r²SCAN+U predicts that LiMnO(PO4) [P-1] has an E_f of -2.27 eV/atom. r²SCAN+rVV10 predicts that Cs2CuAmBr6 [Fm-3m] has an E_f of -1.66 eV/atom. DFT (r2SCAN) predicts that a random mixed crystal of Ag₀.₂₃₃Cu₀.₇₆₇GaO₂ [No. 166] has an E_f of -1.48 eV/atom. BEEF-vdW gives tetragonal CuAgHgI₄ [No. 82] an E_f of -0.42 eV/atom. PBEsol+D3(BJ) gives orthorhombic CsRbCd₂SbAs [No. 44] (remark: doubtful: it includes the strain energy of another functional's geometry) an E_f of -0.37 eV/atom. DFT (r2SCAN) predicts that a random mixed crystal of Ca₀.₅Sr₀.₅SiO₃ [No. 2] has an E_f of -3.25 eV/atom. r²SCAN+U gives KMo2(PO4)3 [P212121] an E_f of -2.38 eV/atom. r²SCAN+rVV10 gives tetragonal Ba₈AgAs₅ [No. 82] an E_f of -1.24 eV/atom.